First-principles data

Compound & Space group & Case & Functional & Remark & Result \\
\hline
TeO₃ & #167 & Te-site Sb (Sb_Te) & r²SCAN with HSE06 band edges & further charges may be stable & emission width at 300 K (electron capture at charge 0) 0.63 eV \\
Cu₂ZnSiS₄ & #31 & Si-site P (P_Si) & r²SCAN with HSE06 band edges & - & emission width at 300 K (hole capture at charge 0) 0.40 eV \\